Simulation summary

crystal  space group  case  theory  surface HSE06 ionization potential [eV]  EA (HSE06, most stable surface) [eV]
rock-salt MgSe  Fm-3m  (100) surface  HSE06, as a correction to r2SCAN+rVV10  5.66  2.89